Calculated properties

GGA-PBEsol gives V4MoSi3C8 [P3m1] a formation energy of 0.14 eV/atom. r²SCAN gives MgSi(BO3)2 [R-3] a volume of 8.2 Å³/atom. r²SCAN gives AuGaSiF6 [P3] a density of 4.97 g/cm³, an energy above competing phases of 63 meV/atom, a cohesive energy of 4.49 eV/atom and a states at Fermi level of 0.06 per eV per atom. GGA-PBEsol predicts that Sr3Ga2SnSi [Imm2] (strained +2.25% in shear between [001] and [100]) has a lowest optical phonon at the zone centre (negative if imaginary) of 57.41 cm⁻¹. r2SCAN+rVV10 with HSE06 band edges predicts that cubic LiZnN(110)/rhombohedral BaTiO3(11-20) has a valence offset (film less substrate) of 2.87 eV and a conduction offset (film less substrate) of 1.10 eV. HSE gives a Ga vacancy (V_{Ga}) in GaAlO3 [R32] (remark: further charges may be stable) a transition level above valence band (+3/+2) of 0.64 eV, a transition level below conduction band (+3/+2) of 5.40 eV, a transition level above valence band (+2/+1) of 0.98 eV, a transition level below conduction band (+2/+1) of 5.05 eV, a transition level above valence band (+1/-1) of 1.76 eV and a transition level below conduction band (+1/-1) of 4.27 eV. r2SCAN+U on a learned potential's paths predicts that Gd migration by the vacancy mechanism in GdTiO3 [Pnma] (charge: 3, path: the easiest that leads in all three directions) has a migration barrier in all three directions of 3.31 eV. r²SCAN predicts that VFeCoNi [Pmmm] has a plasma frequency of 4.03 eV, a rms Fermi velocity of 4.05 ×10⁵ m/s, a resistivity times mean free path of 13.8 ×10⁻¹⁶ Ω m², a lowest plasma frequency of 3.70 eV, a highest plasma frequency of 4.42 eV and a resistivity times mean free path along best axis of 10.8 ×10⁻¹⁶ Ω m². r²SCAN gives Ba4Mg3Au [P4/mmm] a shear modulus of 10.9 GPa, a Young's modulus of 27.7 GPa, a Poisson ratio of 0.27, a density of 4.37 g/cm³, a hydrostatic bulk modulus of 20.0 GPa and a universal anisotropy index of 0.62. optB86b-vdW gives Ga2GeSi2Te3 [P-3m1] a magnetic moment of 0.00 μB/atom. r2SCAN+rVV10 shifted to the HSE06 gap gives RbCuPaTe3 [Cmcm] a calculated onset above band gap of 0.23 eV, an onset of direct absorption at 10 per μm of 3.08 eV, a direct absorption at 589 nm of 2.2 per μm and an efficiency of an ideal solar cell 0.5 μm thick by direct absorption of 17.1 %. r²SCAN predicts that ZrVGa [Pnma] has a states at the Fermi level per eV per atom of its element (Zr 4d) of 0.62, a states at the Fermi level per eV per atom of its element (V 3d) of 0.65, a states at the Fermi level per eV per atom of its element (Ga 4s) of 0.006 and a states at the Fermi level per eV per atom of its element (Ga 4p) of 0.14. r²SCAN predicts that HgGaF6 [P-1] has a sizes of spin moments (with spin-orbit coupling, Hg) of 0.33 μB and a net spin moment (with spin-orbit coupling) of 0.96 μB per formula unit. r²SCAN gives La3Pd6Sn5 [Pmmn] a plasma frequency of 3.08 eV, a rms Fermi velocity of 4.12 ×10⁵ m/s, a resistivity times mean free path of 22.6 ×10⁻¹⁶ Ω m², a lowest plasma frequency of 2.03 eV, a highest plasma frequency of 4.10 eV and a resistivity times mean free path along best axis of 12.3 ×10⁻¹⁶ Ω m². HSE gives Na2ErYTe4 [P2/m] (remark: 4f levels left out) a calculated least direct gap of 1.82 eV, a calculated band gap with spin-orbit coupling of 1.51 eV and a calculated least direct gap with spin-orbit coupling of 1.51 eV. GGA-PBEsol predicts that TaPd [P4/mmm] has a lowest optical phonon at the zone centre (negative if imaginary) of 130.1 cm⁻¹. PBEsol+DMFT gives TaTiSi2As2 [P4mm] a largest lasting moment of a d shell in the paramagnet of 0.066 μB, a largest instantaneous moment of a d shell of 1.611 μB and a mass enhancement of the quasiparticles of 1.048. r²SCAN gives La3Pt4Sn4 [Immm] a calculated band gap with spin-orbit coupling of 0.00 eV. r2SCAN shifted to the HSE06 gap predicts that Ag3Mg(AsO4)2 [P1] has a calculated onset above band gap of 0.02 eV, an onset of direct absorption at 10 per μm of 1.48 eV, a direct absorption at 589 nm of 6.9 per μm and an efficiency of an ideal solar cell 0.5 μm thick by direct absorption of 32.6 %. r²SCAN gives La4Mg5Co2 [P2/m] a field gradient Vzz (Co) of 5.02 ×10²¹ V/m², a field gradient's asymmetry (Co) of 0.97, a quadrupole coupling size (Co) of 51.0 MHz and a highest NQR line (Co) of 9.82 MHz. r2SCAN+rVV10 predicts that CsKSiTeSe2 [P-1] has a nearest neighbours (Si–Se) of 2.22 Å, a nearest neighbours (Si–Te) of 2.58 Å, a nearest neighbours (K–Se) of 3.25 Å and a nearest neighbours (Cs–Se) of 3.57 Å. r²SCAN gives La2Co3CuGe4 [P-4m2] a mean Bader charge (La) of 1.52 e, a mean Bader charge (Co) of -0.18 e, a mean Bader charge (Cu) of -0.18 e and a mean Bader charge (Ge) of -0.58 e. r²SCAN predicts that Ti2WIn [P4/mmm] (remark: without LO-TO splitting) has a highest zone-center phonon of 290 cm-1. GW (G₀W₀@r2SCAN) predicts that RuP3 [P-1] has a calculated band gap of 1.46 eV. HSE06 + spin-orbit coupling gives holes in Zr4O5N2 [I4cm] a Seebeck coefficient at 900 K (doping 1e+18 per cm³) of 755 μV/K, a Seebeck coefficient at 900 K (doping 1e+19 per cm³) of 557 μV/K, a Seebeck coefficient at 900 K (doping 1e+20 per cm³) of 358 μV/K and a Seebeck coefficient at 900 K (doping 1e+21 per cm³) of 156 μV/K. r2SCAN+rVV10 gives orthorhombic LaAsTe(001) on cubic ZnS(110) a work of separation of 0.618 J/m², a shortest distance across of 2.60 Å and an interface dipole of -0.514 eV. HSE gives VSe2O6 [P4cc] a calculated least direct gap of 3.36 eV. r²SCAN predicts that TbPS [Pnma] (evaluated at temperature T = 600 K) has a frequency below which heat is carried (50%) of 67 cm-1 and a frequency below which heat is carried (90%) of 149 cm-1. r2SCAN+U gives CoSc2IrO8 [Cmmm] a sizes of spin moments (with spin-orbit coupling, Co) of 2.77 μB, a sizes of spin moments (with spin-orbit coupling, Ir) of 0.58 μB and a net spin moment (with spin-orbit coupling) of 2.17 μB per formula unit. r2SCAN + spin-orbit coupling predicts that holes in Ag2BeSiTe4 [I-4] has a highest power factor over relaxation time (300 K) of 6.8 ×10¹⁰ W/(m K² s), a highest power factor over relaxation time (600 K) of 23 ×10¹⁰ W/(m K² s) and a highest power factor over relaxation time (900 K) of 38 ×10¹⁰ W/(m K² s). r²SCAN gives Ni12GeSb3 [P4/mmm] an interband ε2 (3 eV) of 9.1 and an interband ε2 (5 eV) of 8.6. r²SCAN gives La6MoO12 [R-3] (pressurized to 6 GPa) a change in volume of -4.101 %.